Computed values

| Formula | Symmetry | Method | Result |
|---|---|---|---|
| Y3C | No. 71 | rev-vdW-DF2 | volume of the conventional unit cell 200.0 Å³; number of formula units Z 2 |
| Sn2SiGeO8 | No. 47 | MACE-MPA-0 (machine-learned potential) | volume of the conventional unit cell (12 atoms) 129.6 Å³ |
| TiGeO2 | P2/m | r2SCAN+U | volume of the conventional unit cell (Z = 4) 231.7 Å³ |
| RbFeF3 | No. 12 | r2SCAN+rVV10 | volume of the conventional unit cell 590.0 Å³; number of formula units Z 8 |
| Al2PAs | No. 160 | r2SCAN+D3(BJ) | volume of the conventional unit cell (hexagonal axes) 257.5 Å³; number of formula units Z 3; volume per atom 21.46 Å³ |
| GaAl2AsSb2 | No. 119 | r2SCAN | volume of the conventional unit cell 323.4 Å³; number of atoms in the cell 12 |
| Au2AlGaGe2Se8 | No. 5 | PET-MAD-S 1.6 (machine-learned potential) | volume of the conventional unit cell 696.8 Å³; number of formula units Z 2 |
| Mg3Y2Co2 | No. 65 | PBEsol | volume of the conventional unit cell 293.6 Å³; number of atoms in the cell 14 |
| Sn2GeAl5 | No. 156 | PBEsol | volume of the conventional unit cell (Z = 1) 176.8 Å³ |
| tungsten silicide | No. 12 | PBEsol | volume of the conventional unit cell 400.5 Å³; number of formula units Z 10; volume per atom 13.35 Å³ |
| MnCoZn2 | No. 123 | r2SCAN | volume of the conventional unit cell (4 atoms) 51.29 Å³ |
| Ba2ZnSi2O7 | No. 15 | r2SCAN+rVV10 | volume of the conventional unit cell 704.6 Å³; number of formula units Z 4 |
| CuAg2Ge2Si3P6 | No. 121 | r2SCAN | volume of the conventional unit cell 1031 Å³; number of formula units Z 4 |
| MnVO4 | No. 74 | r2SCAN+U | volume of the conventional unit cell 268.8 Å³; number of formula units Z 4 |
| Ga3Al3N5P | P3m1 | r2SCAN | volume of the conventional unit cell (12 atoms) 146.9 Å³ |
| CsAuCl3 | No. 10 | rev-vdW-DF2 | volume of the conventional unit cell (Z = 1) 149.9 Å³ |
| Ba2MgCdPt4In2 | C222 | LDA | volume of the conventional unit cell (20 atoms) 449.1 Å³ |
| Zn2PI | No. 122 | HSE06 | volume of the conventional unit cell 420.2 Å³; number of atoms in the cell 16 |
| Co2FeAl | No. 123 | EAM (force field) | volume of the conventional unit cell 48.86 Å³; number of atoms in the cell 4 |
| NiGeN2 | No. 194 | PET-OMat-S (machine-learned potential) | volume of the conventional unit cell (8 atoms) 83.87 Å³; volume per atom 10.48 Å³ |
| PrFe4B4 | No. 86 | r2SCAN | volume of the conventional unit cell 197.3 Å³; number of formula units Z 2 |
| sodium nickel trifluoride | No. 221 | PBE+U | volume of the conventional unit cell (5 atoms) 64.70 Å³ |
| Zn3Hg2SeTe4 | No. 160 | Stillinger-Weber (force field) | volume of the conventional unit cell (hexagonal axes) 873.6 Å³; number of formula units Z 3 |
| CuAuInAlTe4 | No. 82 | PBEsol | volume of the conventional unit cell (16 atoms) 472.2 Å³ |
| KBiHf2O6 | No. 26 | PBE | volume of the conventional unit cell (Z = 2) 289.8 Å³ |
| SnGe3S4 | No. 47 | PBEsol | volume of the conventional unit cell 161.8 Å³; number of atoms in the cell 8 |
| TiZrO4 | Pc | MACE-MPA-0 (machine-learned potential) | volume of the conventional unit cell 136.5 Å³; number of formula units Z 2 |
| alpha-manganese monoarsenide | - | r2SCAN0 | volume of the conventional unit cell (Z = 2) 75.36 Å³ |
| CaMg2Ag4 | I4/mmm | HSE12s | volume of the conventional unit cell 295.2 Å³; number of formula units Z 2 |
| calcium metagermanate | No. 167 | rSCAN | volume of the conventional unit cell (hexagonal axes, 30 atoms) 430.0 Å³ |
| normal spinel Mg2SnO4 | Fd-3m | rigid-ion Morse (force field) | volume of the conventional unit cell (Z = 8) 649.5 Å³ |
| ZnTe | F-43m | bond-order (force field) | volume of the conventional unit cell (8 atoms) 219.1 Å³ |